We ran r2SCAN on NaCaBiF6 [P3] and found that its number of 6s electrons per bismuth atom in filled states is 1.9, its normalized first moment of the occupied Bi 6s projected density of states about the VBM is -7.07 eV, its number of 6p electrons per bismuth atom in filled states is 1.0, its normalized first moment of the occupied Bi 6p projected density of states about the VBM is -4.07 eV, its number of 2p electrons per fluorine atom in filled states is 5.7 and its normalized first moment of the occupied F 2p projected density of states about the VBM is -2.51 eV.
We ran r2SCAN on Mn4FeAl5 [P4/mmm] and found that its bulk modulus B is 105 GPa.
We ran r²SCAN+rVV10 on Ir(001) on Mg-ended KMgF3(001) (cubic perovskite structure) (remark: this method failed a lab check: a work of adhesion's change between two substrates) and found that its ideal work of separation (W_sep) is 0.60 J m-2, its work of adhesion (capped at twice the metal surface energy) is 0.60 J m-2 and its Young's contact angle is 146 °.
We ran r²SCAN+rVV10 on C9H7BrCuN3O2 [P-1] and found that its O–H nearest-neighbor distance is 1.02 Å, its C–H nearest-neighbor distance is 1.08 Å, its C–O nearest-neighbor distance is 1.24 Å, its C–N nearest-neighbor distance is 1.31 Å, its NN C–C separation is 1.38 Å and its Cu–N nearest-neighbor distance is 1.92 Å.
When CsCaPdF6 [Imma] is calculated with r2SCAN, the cesium electric field gradient (V_zz) is -0.63 ×10²¹ V/m², the EFG asymmetry (Cs) is 0.65, the magnitude of the Cs quadrupole coupling constant is 0.052 MHz, the highest-frequency Cs NQR line is 0.011 MHz, the calcium electric field gradient (V_zz) is -5.27 ×10²¹ V/m² and the EFG asymmetry (Ca) is 0.47.
When LiAgFeNbO5 [Pca21] is calculated with r2SCAN, the ρ is 5.20 g/cc, the decomposition energy (negative if stable) is 51 meV/atom and the cohesive energy is 5.30 eV atom⁻¹.
We ran r2SCAN on Zn on Sn's site next to Zn on Sn's site in rutile SnO2 [P42/mnm] (remark: the host may rearrange around Zn_Sn–Zn_Sn(-2)) and found that its E_bind (energy cost of separating the pair) for Zn_Sn⁻¹ + Zn_Sn⁻¹ → (Zn_Sn-Zn_Sn)⁻² is 0.19 eV.
We ran r2SCAN on Eu2GeMoO8 [I-4] and found that its electron eff. mass (ab plane) is 7.5 m0.
We ran r2SCAN on Hf2Ni6Ga [P-3m1] and found that its Ni–Ga nearest-neighbor distance is 2.34 Å and its Hf–Ni nearest-neighbor distance is 2.67 Å.
When CsTaI6 [C2/c] is calculated with r²SCAN+rVV10, the formation energy relative to the convex hull is 0.0 meV/atom, the cohesive energy is 3.11 eV atom⁻¹, the ρ is 5.52 g/cc and the ΔH_f (incl. SOC) is -0.867 eV atom⁻¹.
We ran r²SCAN+rVV10 on NaBa3GaAs2Te2 [P21/c] and found that its calculated E_gap is 1.31 eV.
We ran r2SCAN on ZnAl4As4Se [R3m] (temp. 300 K) and found that its phonon thermal conductivity along the a axis is 28 W m⁻¹ K⁻¹, its b-direction phonon thermal conductivity k_ph is 28 W m⁻¹ K⁻¹ and its c-axis lattice thermal conductivity is 15 W m⁻¹ K⁻¹.
When the (11-20) face of BeZn4S3Te2 [R3m] (thickness t = 5.9 Å) is calculated with EV93, the calculated lowest direct bandgap is 2.079 eV.
When V3Cr2Fe [P4/mmm] is calculated with r2SCAN, the absorption cross section per unit volume of a small sphere in water from 400 to 700 nm is 8.0 μm²/μm³ and the absorption cross section per unit volume of a small sphere in water from 700 to 1350 nm is 4.4 μm²/μm³.
When the junction between MgS1−xSex (x = 0.625) and CdS1−xSex (x = 0.375) grown on InP(110) is calculated with HSE06 + SOC, the conduction band offset of CdS0.625Se0.375 with respect to MgS0.375Se0.625 is -1.204 eV, the valence band offset of MgS0.375Se0.625 with respect to CdS0.625Se0.375 is -0.681 eV, the calculated energy gap of MgS0.375Se0.625 is 3.640 eV and the calculated energy gap of CdS0.625Se0.375 is 1.755 eV.
We ran r2SCAN on Ti2NiB2 [Cmmm] and found that its reflectance trough wavelength is 690 nm and its R at the reflectance dip is 45 %.